Computed values

orthorhombic Zr3Ge3N8 (space group Imm2, orthorhombic)
functional: DFT-PBE
unit-cell volume (Z = 2): 350.2 Å³

tetragonal Sr2HfNbO6 (strontium hafnium niobium oxide) (space group P4/mmm, tetragonal)
functional: DFT-PBE
unit-cell volume (Z = 1): 138.6 Å³

rocksalt silver chloride
functional: DFT-PBE
unit-cell volume: 179.1 Å³
number of atoms in the cell: 8

CdVO3 (space group Cmcm)
functional: DFT (LDA)
unit-cell volume: 313.4 Å³
number of formula units Z: 4
volume per atom: 15.67 Å³

cubic Fr2KYBr6 (francium potassium yttrium bromide) (space group Fm-3m, cubic)
functional: hybrid DFT (HSE06)
unit-cell volume: 1679 Å³
number of formula units Z: 4

cubic ordered Sn0.125Si0.875 (space group P-43m, cubic)
functional: DFT-PBE
unit-cell volume: 177.1 Å³
number of atoms in the cell: 8
volume per atom: 22.14 Å³

rhombohedral ordered Sn0.5Ge0.5S (space group R3m, rhombohedral)
functional: DFT (r2SCAN)
unit-cell volume (hexagonal axes): 330.1 Å³
number of atoms in the cell: 12

hexagonal HgZnTe2 (mercury zinc telluride) (space group P63mc, hexagonal)
functional: DFT (r2SCAN)
unit-cell volume: 255.2 Å³
number of formula units Z: 2

tetragonal TiPt5Si (titanium platinum silicide) (space group P4/mmm, tetragonal)
functional: DFT (r2SCAN)
unit-cell volume (Z = 1): 106.5 Å³

LuPaO4 (space group C2/m)
functional: SCAN
unit-cell volume (Z = 4): 300.2 Å³

cubic Ta-Nb-Co compound TaNbCo4 (space group F-43m, cubic)
functional: MACE-MPA-0 (machine-learned potential)
unit-cell volume: 306.3 Å³
number of formula units Z: 4

thortveitite-type magnesium pyroarsenate (space group C2/m, monoclinic)
functional: hybrid DFT (HSE06)
unit-cell volume: 260.3 Å³
number of formula units Z: 2